α-CrO₄Sr₂ [I4/mmm] was studied in r2SCAN, where its net magnetic moment equals 0.00 μB/formula unit.